First-principles data

Within r2SCAN, perovskite LaPdO3 is found to have a resistivity at 300 K of a square wire 8 nm wide in r2SCAN, with any correction for spin-orbit coupling of 122.1 μΩ cm, a Drude lifetime of the electrons at 300 K in r2SCAN, with any correction for spin-orbit coupling of 3.0 fs, a phonon-limited resistivity at 77 K by Ziman's formula in r2SCAN, with any correction for spin-orbit coupling of 22.40 μΩ cm, a plasma energy in r2SCAN, with any correction for spin-orbit coupling of 3.37 eV, a rise of the phonon-limited resistivity with temperature at 300 K in r2SCAN, with any correction for spin-orbit coupling of 0.383 % per K and a ratio of the highest to the lowest resistivity by direction in r2SCAN, with any correction for spin-orbit coupling of 2.77.
cubic B1 Cd2 Pd6 (Fm-3m, No. 225) was studied in r2SCAN, where its resistivity at 300 K of a square wire 8 nm wide in r2SCAN, with any correction for spin-orbit coupling equals 23.1 μΩ cm, its Drude lifetime of the electrons at 300 K in r2SCAN, with any correction for spin-orbit coupling equals 33.5 fs, its phonon-limited resistivity at 77 K by Ziman's formula in r2SCAN, with any correction for spin-orbit coupling equals 1.13 μΩ cm, its plasma energy in r2SCAN, with any correction for spin-orbit coupling equals 4.80 eV, its rise of the phonon-limited resistivity with temperature at 300 K equals 0.364 % per K and its ratio of the highest to the lowest resistivity by direction in r2SCAN, with any correction for spin-orbit coupling equals 1.00.
Within r2SCAN, cubic S4 Sc3 (Pm-3m, No. 221) (spin-orbit: if heavy) is found to have a resistivity at 300 K of a square wire 8 nm wide in r2SCAN, with any correction for spin-orbit coupling of 36.7 μΩ cm.
rhombohedral As3 Y4 (R-3m, No. 166) was studied in r2SCAN, where its resistivity at 300 K of a square wire 8 nm wide in r2SCAN, with any correction for spin-orbit coupling equals 70.4 μΩ cm, its Drude lifetime of the electrons at 300 K in r2SCAN, with any correction for spin-orbit coupling equals 19.6 fs, its phonon-limited resistivity at 77 K by Ziman's formula in r2SCAN, with any correction for spin-orbit coupling equals 8.81 μΩ cm, its plasma energy in r2SCAN equals 2.25 eV, its rise of the phonon-limited resistivity with temperature at 300 K in r2SCAN, with any correction for spin-orbit coupling equals 0.354 % per K and its ratio of the highest to the lowest resistivity by direction in r2SCAN, with any correction for spin-orbit coupling equals 5.91.